When rhombohedral Hf₂PdAl₃ (R3̄m) is calculated with PBEsol+DMFT, the Sommerfeld coefficient γ is 10.734 mJ/(mol K²).

When Gd4MgRh (F-43m) is calculated with r²SCAN, the hull distance is 0.0 meV/atom, the energy of cohesion is 4.24 eV/atom, the electronic DOS g(EF) is 0.65 per eV per atom, the γ_band is 9.12 mJ/(mol K²) and the theoretical density is 7.55 g/cm3.